First-principles data

trigonal Mn3I7Br [No. 156]
functional: r2SCAN+U+rVV10
DOS at E_F: 0.78 per eV per atom

tetragonal AgYSb2 [No. 129]
functional: r²SCAN
DOS at E_F: 0.27 per eV per atom